YNb3S6 (No. 193)
functional: HSE06+SOC
undoped Seebeck coefficient with scattering by density of states (600 K): 306 μV/K
undoped Seebeck coefficient with scattering by density of states (900 K): 173 μV/K